Computed values

When tetragonal Co4Pt5Cu (P4/mmm) (+3% biaxial strain in the (001) plane) is calculated with HISS, the net magnetization is 1.06 μB per atom.
We ran r2SCAN+U on triclinic CoV3Sb2(PO4)6 (P1) and found that its effective valence band density of states (300 K) is 1.6e+20 cm⁻³, its separation of the two highest valence bands in the VBM spin channel is 0.04 eV and its separation of the valence-band edges of the two spin channels is 1.01 eV.
We ran r²SCAN on CsNa4LiLu8Y2O18 (C2/m) and found that its net magnetization is 0.00 μB per atom.
When tetragonal K2CaSnTe4 (I-42m) is calculated with r2SCAN+rVV10, the formation energy is -1.08 eV per atom.
When monoclinic IrSb3S6 (P21/m) (at 300 K) is calculated with r2SCAN+rVV10, the 50% thermal conductivity accumulation frequency at 100 nm grain size is 59 1/cm and the 90% thermal conductivity accumulation frequency at 100 nm grain size is 120 1/cm.
We ran r²SCAN on tetragonal Mg2TiCo5B2 (P4/mbm) and found that its per-atom electron population of the occupied Ti(3d) states is 3.0, its titanium 3d band centre (filled states only, Fermi level at zero) is -2.17 eV, its per-atom electron population of the occupied Co(3d) states is 8.0, its cobalt 3d band centre (filled states only, Fermi level at zero) is -1.78 eV, its per-atom electron population of the occupied B(2p) states is 2.8 and its boron 2p band centre (filled states only, Fermi level at zero) is -4.23 eV.
We ran DD-RSH-CAM on the point defect V_As in tetragonal YZnAsO (P4/nmm) (remark: further charges may be stable) and found that its transition level (1+/1−) above Ev is 1.34 eV, its transition level (1+/1−) below Ec is 0.51 eV, its double acceptor level (1−/2−) above Ev is 1.57 eV, its double acceptor level (1−/2−) below Ec is 0.29 eV, its triple acceptor level (2−/3−) above Ev is 1.67 eV and its triple acceptor level (2−/3−) below Ec is 0.19 eV.
We ran r²SCAN on monoclinic NaZnPO4 (P21/c) (at 300 K) and found that its median group speed of heat-conducting phonon modes is 2.5 km s⁻¹.
When rhombohedral RbMgAs3O6 (R3) is calculated with DD-r2SCANH, the theoretical minimum vertical band gap is 6.657 eV.
When triclinic Cu2NiTi3(PO4)6 (P1) is calculated with r2SCAN+U, the main component Vzz of the EFG tensor at Ni is 1.38 ×10²¹ V/m², the EFG asymmetry (Ni) is 0.74, the magnitude of e²qQ/h at the Ni site is 5.40 MHz and the position of the highest-frequency peak in the nickel NQR spectrum is 2.94 MHz.
We ran r²SCAN on Sr6TiO8 (Fm-3m) and found that its bulk modulus is 97.7 GPa.
We ran r2SCAN+rVV10 on monoclinic Rb2Np2ZrS6 (C2/m) and found that its minimum Zr–S interatomic distance is 2.60 Å, its minimum Np–S interatomic distance is 2.79 Å and its minimum Rb–S interatomic distance is 3.30 Å.
When rhombohedral Sc4Ni2RhZn (R-3m) is calculated with r²SCAN, the ρ × λ (worst axis) is 11.7 ×10⁻¹⁶ Ω m².
We ran r²SCAN on orthorhombic HgBe3S3Se (Pmm2) and found that its CBM effective mass is 0.34 m_0.
We ran r²SCAN on Y2PdAgGa4 (Amm2) and found that its optical dielectric constant (real part, 633 nm) is -0.31 and its imaginary relative permittivity (2nk) at 633 nm is 19.
We ran r2SCAN+U on monoclinic CaCoF5 (C2/c) (remark: without LO-TO splitting) and found that its highest-frequency Γ mode without LO–TO splitting is 602 1/cm.
We ran HSE06 on Ba2CoGe (R3m) (remark: doubtful: it includes the strain energy of another functional's geometry) and found that its formation energy is 0.01 eV per atom.
When a freestanding sheet of monoclinic ZrSnS2Se2 (C2/m) (2 layers) is calculated with r2SCAN+D3(BJ), the E_vac − E_CBM is 6.18 eV.
When tetragonal CsKEu2Sb2 (P4mm) is calculated with r2SCAN+rVV10, the theoretical VBM–CBM gap is 0.11 eV.
When PbIBr2 (C2/m) is calculated with rev-vdW-DF2 (remark: doubtful), the harmonic average of the effective mass of holes over crystal directions is 0.419 m_0.
In experiments on BaCl2·H2O (Pnma), the density is 3.28 g/cm³ (orthorhombic). When BaCl2·H2O (Pnma) is calculated with r²SCAN, the energy above hull (E_hull) is 1 meV/atom, the cohesive energy of the solid is 4.03 eV per atom and the crystal density is 3.32 g cm⁻³.
When MnGeO (P1) is calculated with r²SCAN, the partial DOS of Mn 3d states at EF per eV and Mn atom is 0.16, the partial DOS of Ge 4s states at EF per eV and Ge atom is 0.058, the partial DOS of Ge 4p states at EF per eV and Ge atom is 0.26 and the partial DOS of O 2p states at EF per eV and O atom is 0.065.
We ran r²SCAN on orthorhombic KCaVO4 (Cmcm) and found that its effective mass of holes in the a direction is 1.2 m_0, its m*h,b is 2.9 m_0 and its effective mass of holes in the c direction is 10 m_0.
We ran r²SCAN on Hf3Zr3CN (P312) (2 + 2 superlattice) and found that its theoretical VBM–CBM gap is 0.00 eV.